DFT results

GaAl₂P₂Sb (010) (space group Cm), film thickness 8.0 Å by optB86b-vdW (remark: doubtful: it includes the strain energy of another functional's geometry) -> specific surface energy 0.84 J m⁻²
Ca₄IrGa₁₂ (space group Im-3m) by DFT-r2SCAN (remark: metallic, and in good metals electrons carry most of the heat) -> B/G 2.12, longitudinal acoustic velocity 4.24 km s⁻¹, shear sound velocity 2.28 km s⁻¹, average acoustic velocity 2.54 km s⁻¹, ΘD 283 K, κph,min 0.68 W/(m K)
gamma-Nb4N3 (space group I4/mmm), at 300 K by DFT-r2SCAN -> cubic anharmonic force as a percentage of the harmonic force at classical thermal displacements 14, percentage contribution of four-phonon processes to the scattering of heat-carrying phonons 40, percentage of lattice thermal conductivity from wave-like tunnelling 1
tetragonal BaHfN₂(001) covered by cubic strontium sulfide (100) by r²SCAN+rVV10 with HSE06 band edges -> hole barrier from SrS into BaHfN₂ -0.695 eV, electron barrier from BaHfN₂ into SrS 0.579 eV